First-principles data

Within PBEsol, Al3Ni2Ce in P6/mmm, no. 191 is found to have a total magnetic moment of 0.00 μB/formula unit.
Within r2SCAN+rVV10, Cs3BC7 in R-3m, no. 166 is found to have a total magnetic moment of 0.00 μB/formula unit.